Simulation summary

1. orthorhombic Fe₆NiPt₅ (#71): DFT-PBEsol isotropic aggregate VP 5.055 km s⁻¹, transverse sound velocity vt of the polycrystalline aggregate 2.706 km s⁻¹, Debye temperature derived from elastic moduli 382.6 K
2. TiNi4Ga (F-43m): PET-OMat-S (machine-learned potential) isotropic aggregate VP 5.928 km s⁻¹, transverse sound velocity vt of the polycrystalline aggregate 3.093 km s⁻¹, Debye temperature derived from elastic moduli 446.7 K
3. Fe6PdNi5 (Cmmm): DFT-r2SCAN isotropic aggregate VP 5.850 km s⁻¹, transverse sound velocity vt of the polycrystalline aggregate 3.025 km s⁻¹, Debye temperature derived from elastic moduli 445.5 K
4. monoclinic K₄PbSe₂SnTe₂ (#6): DFT-PBEsol isotropic aggregate VP 2.453 km s⁻¹, transverse sound velocity vt of the polycrystalline aggregate 1.297 km s⁻¹, Debye temperature derived from elastic moduli 127.1 K
5. orthorhombic AgAuCu₂ (#47): DFT-PBEsol isotropic aggregate VP 4.043 km s⁻¹, transverse sound velocity vt of the polycrystalline aggregate 1.781 km s⁻¹, Debye temperature derived from elastic moduli 247.7 K